First-principles data

Task: estimate the r²SCAN result for Ni3S4 (Fd-3m) (at 12 GPa).
Answer: density of states within about 0.4 eV of the Fermi level 0.548 states/eV per atom

Q: What does HSE give for K4CaU3O12 (Im-3m)?
A: The electronic permittivity is 3.74, the refractive index is 1.93, the birefringence is 0.000, the reflectance below the gap is 0.101 and the electronic polarisability is 36.3 Å³ per formula unit.

Q: What does r2SCAN+rVV10 give for CsNaTcCl6 (P-31c)?
A: The mean Bader basin volume (Cs) is 38.8 Å³, the mean Bader basin volume (Na) is 9.0 Å³, the mean Bader basin volume (Tc) is 12.4 Å³ and the mean Bader basin volume (Cl) is 33.0 Å³.

Task: estimate the r2SCAN+rVV10 result for UHfSnS6 (P-31c).
Answer: energy above hull 142 meV/atom, cohesive energy 5.08 eV/atom, density 5.52 g/cm³ and formation energy with spin-orbit coupling -1.250 eV/atom

Task: estimate the r²SCAN result for BaHf15O31 (P1, no. 1).
Answer: density 9.72 g/cm³, energy above competing phases 91 meV/atom and cohesive energy 7.64 eV/atom

Task: estimate the MS1 result for MgSc2N (P6_3/mmc, no. 194) (+3% biaxial strain in the (0001) plane, other dimensions held).
Answer: density of states within about 0.2 eV of the Fermi level 0.910 states/eV per atom

Q: What does r²SCAN give for La2AgAl7 (P4mm)?
A: The permittivity at 633 nm (ε1) is -4.0 and the permittivity at 633 nm (ε2) is 29.

Q: What does PBE0 give for a substitutional Zr impurity at the Al site adjacent to a substitutional O impurity at the N site (Zr(Al)–O(N)) in 2H-aluminum nitride?
A: The binding energy (positive if they attract) (O_N(+1) + Zr_Al(+1) → O_N–Zr_Al(+2)) is -0.55 eV, the binding energy (positive if they attract) (O_N(+1) + Zr_Al(0) → O_N–Zr_Al(+1)) is 0.43 eV, the binding energy (positive if they attract) (O_N(+1) + Zr_Al(-1) → O_N–Zr_Al(0)) is 1.25 eV, the binding energy (positive if they attract) (O_N(-1) + Zr_Al(0) → O_N–Zr_Al(-1)) is 1.58 eV and the binding energy (positive if they attract) (O_N(-1) + Zr_Al(-1) → O_N–Zr_Al(-2)) is 1.49 eV.